Simulation summary

r²SCAN gives perovskite HoScO3 a root mean square displacement (RMSD) of O along the crystallographic a axis at 298 K of 0.076 Å, an rms displacement of O along the b axis at 298 K of 0.092 Å and a u_rms of O along c at 298 K of 0.079 Å.
r²SCAN gives BaBe2Si2O7 (Pnma) a root mean square displacement (RMSD) of Si along the crystallographic a axis at 298 K of 0.061 Å, an rms displacement of Si along the b axis at 298 K of 0.060 Å, a u_rms of Si along c at 298 K of 0.062 Å, a root mean square displacement (RMSD) of O along the crystallographic a axis at 298 K of 0.081 Å, an rms displacement of O along the b axis at 298 K of 0.078 Å and a u_rms of O along c at 298 K of 0.080 Å.
r2SCAN+rVV10 predicts that Ag2CdSiSe3S (Cm) has a root mean square displacement (RMSD) of S along the crystallographic a axis at 298 K of 0.122 Å, an rms displacement of S along the b axis at 298 K of 0.162 Å and a u_rms of S along c at 298 K of 0.129 Å.
r2SCAN+U gives orthorhombic zinc iron gallium oxide ZnFeGaO4 (Imma) a root mean square displacement (RMSD) of Zn along the crystallographic a axis at 298 K of 0.071 Å, an rms displacement of Zn along the b axis at 298 K of 0.073 Å, a u_rms of Zn along c at 298 K of 0.071 Å, a root mean square displacement (RMSD) of Fe along the crystallographic a axis at 298 K of 0.070 Å, an rms displacement of Fe along the b axis at 298 K of 0.062 Å and a u_rms of Fe along c at 298 K of 0.066 Å.
r²SCAN predicts that hexagonal lanthanum beryllium aluminum sulfide La3BeAlS7 (P63) has a u_rms of La along c at 298 K of 0.107 Å, an rms thermal displacement of La atoms normal to the c axis at 298 K of 0.089 Å, a u_rms of Be along c at 298 K of 0.093 Å, an rms thermal displacement of Be atoms normal to the c axis at 298 K of 0.106 Å, a u_rms of Al along c at 298 K of 0.085 Å and an rms thermal displacement of Al atoms normal to the c axis at 298 K of 0.091 Å.
r2SCAN+U predicts that triclinic lutetium vanadium oxide LuV2O6 (P-1) has a root mean square displacement (RMSD) of Lu along the crystallographic a axis at 298 K of 0.076 Å, an rms displacement of Lu along the b axis at 298 K of 0.069 Å, a u_rms of Lu along c at 298 K of 0.067 Å, a root mean square displacement (RMSD) of V along the crystallographic a axis at 298 K of 0.063 Å, an rms displacement of V along the b axis at 298 K of 0.066 Å and a u_rms of V along c at 298 K of 0.058 Å.
r²SCAN gives BaCa2In6O12 (P-6) a u_rms of Ba along c at 298 K of 0.084 Å, an rms thermal displacement of Ba atoms normal to the c axis at 298 K of 0.095 Å, a u_rms of Ca along c at 298 K of 0.071 Å, an rms thermal displacement of Ca atoms normal to the c axis at 298 K of 0.082 Å, a u_rms of In along c at 298 K of 0.061 Å and an rms thermal displacement of In atoms normal to the c axis at 298 K of 0.066 Å.
r²SCAN gives Sr2CdUO6 (P21/c) a root mean square displacement (RMSD) of U along the crystallographic a axis at 298 K of 0.064 Å, an rms displacement of U along the b axis at 298 K of 0.062 Å, a u_rms of U along c at 298 K of 0.064 Å, a root mean square displacement (RMSD) of O along the crystallographic a axis at 298 K of 0.101 Å, an rms displacement of O along the b axis at 298 K of 0.101 Å and a u_rms of O along c at 298 K of 0.104 Å.
r2SCAN+U predicts that V2SiO4 (Pnma) has a root mean square displacement (RMSD) of V along the crystallographic a axis at 298 K of 0.067 Å, an rms displacement of V along the b axis at 298 K of 0.066 Å, a u_rms of V along c at 298 K of 0.063 Å, a root mean square displacement (RMSD) of Si along the crystallographic a axis at 298 K of 0.064 Å, an rms displacement of Si along the b axis at 298 K of 0.063 Å and a u_rms of Si along c at 298 K of 0.055 Å.
r2SCAN+U predicts that trigonal barium manganese iridium oxide BaMnIrO6 (P312) has a u_rms of O along c at 298 K of 0.102 Å and an rms thermal displacement of O atoms normal to the c axis at 298 K of 0.091 Å.
r2SCAN+U gives trigonal BiCrTeO6 (P-31c) a u_rms of Bi along c at 298 K of 0.073 Å, an rms thermal displacement of Bi atoms normal to the c axis at 298 K of 0.077 Å, a u_rms of Cr along c at 298 K of 0.072 Å, an rms thermal displacement of Cr atoms normal to the c axis at 298 K of 0.057 Å, a u_rms of Te along c at 298 K of 0.064 Å and an rms thermal displacement of Te atoms normal to the c axis at 298 K of 0.053 Å.
r²SCAN predicts that BaHf(PO4)2 (P-3) has a u_rms of O along c at 298 K of 0.120 Å and an rms thermal displacement of O atoms normal to the c axis at 298 K of 0.109 Å.